Calculated properties

Q: What does LDA give for KNa2CuO2 [I4mm] (at 8 GPa) (remark: doubtful)?
A: The electron effective mass is 0.90 m_e.